DFT results

r²SCAN predicts that Ru2Ca2As2N (space group C2/m) has a magnitude of CQ(Ru) of 31.7 MHz, a highest NQR transition frequency for Ru of 9.14 MHz, a principal EFG component Vzz at the As site of -6.48 ×10²¹ V/m², an EFG asymmetry parameter η at the As site of 0.92, a magnitude of CQ(As) of 48.7 MHz and a highest NQR transition frequency for As of 27.6 MHz.
r²SCAN gives indium replacing germanium (In(Ge)) in Hg2CuTi-type CoMn2Ge (1 out of 8) (remark: doubtful: the run may have ended in a false, metastable or unconverged electronic or spin state) a mean density of states in a window of roughly ±0.4 eV centred on EF of 0.457 states/eV per atom, a spin polarization ratio near the Fermi energy of -18.95 %, a net magnetic moment of the simulation cell (spin only) of 70.96 μB and a highest spin magnetic moment among all atomic sites of 3.834 μB.